Simulation summary

Fe2AuAs (space group Pnma)
functional: r²SCAN+rVV10
remark: the magnetic order is undecided
total spin moment: 5.13 μB/formula unit

cubic perovskite CsMgCl3 (space group Pm-3m)
functional: r²SCAN+rVV10
total spin moment: 0.00 μB/formula unit

potassium gold cadmium arsenide KAuCd4As2 (space group R-3m, #166)
functional: PBE
total spin moment: 0.00 μB/formula unit

cadmium manganese oxide CdMnO2 (space group R3m, #160)
functional: PBE
remark: not the ground state
total spin moment: 4.88 μB/formula unit

Ag5HgIn2 intermetallic (space group Amm2, #38)
functional: r²SCAN+rVV10
total spin moment: 0.00 μB/formula unit

calcium indium sulfide Ca2In2S5 (space group P-3m1, #164)
functional: r²SCAN
total spin moment: 0.00 μB/formula unit

tetragonal europium titanate
functional: HSEsol
remark: other calculations of this phase find no net moment
total spin moment: 7.0 μB/formula unit

potassium magnesium arsenide KMg4As3 (space group P4/mmm, #123)
functional: r²SCAN+rVV10
total spin moment: 0.00 μB/formula unit

Al2Ir2FeCrTi2 (space group P-4m2, #115)
functional: r²SCAN
total spin moment: 0.00 μB/formula unit

TaIrGe (space group F-43m)
functional: PBE
total spin moment: 0.00 μB/formula unit

gadolinium yttrium ruthenium iodide GdY3RuI5 (space group Aem2, #39)
functional: r²SCAN
remark: the magnetic order is undecided
total spin moment: 0.00 μB/formula unit

cesium dithionate (Cs2S2O6) (space group P6_3mc, #186)
functional: r²SCAN+rVV10
total spin moment: 0.00 μB/formula unit

La5NiPb3 intermetallic (space group P6_3/mcm, #193)
functional: PBE
total spin moment: 0.00 μB/formula unit

cesium lithium yttrium oxide Cs3Li2Y5O10 (space group R3m, #160)
functional: r²SCAN
total spin moment: 0.00 μB/formula unit

MnCuCs2I5Cl (space group Fmm2, #42)
functional: HSE06
remark: another spin order may be lower
total spin moment: 4.0 μB/formula unit

Sc2TiPt3 (space group Immm)
functional: r²SCAN
total spin moment: 0.00 μB/formula unit